HSE06 hybrid DFT gives YbRuSe$_3$ [Pnma] a computed energy gap of 0.0 eV.
r2SCAN meta-GGA predicts that a vacancy of Mo next to interstitial H in 2H-MoS2 [P63/mmc] has an E(1−/0) - E$_{VBM}$ of 0.11 eV and an E(2−/1−) - E$_{VBM}$ of 0.60 eV.